compound  symmetry  functional  result
K2SnTaO6  Fm-3m  MS2  cell volume V (40 atoms) 528.3 Å³
Cl3 Rh1 Te6  R$\bar{3}$c, rhombohedral  r2SCAN+rVV10  cell volume V (hexagonal axes, 60 atoms) 1742 Å³; volume per atom 29.03 Å³
Ba3 Ca1  Cmmm, orthorhombic  PET-OMat-S (machine-learned potential)  cell volume V 464.0 Å³; number of formula units Z 2
Ba1 La1 N1 O1  Pca2$_{1}$, orthorhombic  r²SCAN  cell volume V 374.5 Å³; number of atoms in the cell 16; volume per atom 23.40 Å³
Li3 O4 U1  I4/mmm, tetragonal  r2SCAN+U  cell volume V 167.4 Å³; number of atoms in the cell 16
Nb2O2(SO4)3  Pna21  r²SCAN  cell volume V (76 atoms) 1029 Å³
monoclinic AlGaO$_{3}$  C2/m, monoclinic  PBE  cell volume V (Z = 4) 208.6 Å³
Cl6 Mg1 Ti1  R$\bar{3}$, rhombohedral  r²SCAN  cell volume V (hexagonal axes, 24 atoms) 543.8 Å³
Cd2 Cl2 F4 In1 Tl1  I4mm, tetragonal  r2SCAN+rVV10  cell volume V 415.8 Å³; number of atoms in the cell 20
Mn2O(BO3)  P21/c  r2SCAN+U  cell volume V (Z = 4) 288.7 Å³; volume per atom 10.31 Å³
CsTiS2  R3m  r²SCAN  cell volume V (hexagonal axes) 284.6 Å³; number of formula units Z 3
Er1 Ru1 Sn1  Pnma, orthorhombic  PBE  cell volume V (Z = 4) 256.4 Å³